1. tetragonal Ta4GaB (P4/mcc): DFT-r2SCAN volume of the unit cell (Z = 2) 181.9 Å³
2. NbV2Mn3Al6 (Imm2): MACE-MPA-0 (machine-learned potential) volume of the unit cell (24 atoms) 318.2 Å³
3. tetragonal Sc4Ru3Co (I4/mmm): DFT-PBEsol volume of the unit cell (16 atoms) 248.9 Å³, volume per atom 15.56 Å³
4. FeB-type TiSi (Pnma): PET-MAD-S 1.6 (machine-learned potential) volume of the unit cell (Z = 4) 118.6 Å³, volume per atom 14.83 Å³
5. hexagonal IrAl3 (P6_3/mmc): HSE03 volume of the unit cell (8 atoms) 121.8 Å³
6. Ti3MoSi4 (Pm): DFT-r2SCAN volume of the unit cell (Z = 1) 116.1 Å³, volume per atom 14.51 Å³
7. monoclinic CdAt3 (C2): DFT-r2SCAN volume of the unit cell 775.7 Å³, number of atoms in the cell 16
8. orthorhombic Sc3InGaN5 (Imm2): MACE-MPA-0 (machine-learned potential) volume of the unit cell 228.9 Å³, number of formula units Z 2, volume per atom 11.44 Å³
9. monoclinic BePb3S4 (C2/m): DFT-HSE06 volume of the unit cell 423.0 Å³, number of atoms in the cell 16
10. β-NaFeO2-type lithium gallium selenide: DFT-PBE volume of the unit cell 386.1 Å³, number of atoms in the cell 16
11. orthorhombic Cs2Sb (Pnma): optB86b-vdW volume of the unit cell 1119 Å³, number of formula units Z 8
12. trigonal KLiPdCl6 (P312): r2SCAN+D3(BJ) volume of the unit cell (Z = 1) 232.6 Å³, volume per atom 25.84 Å³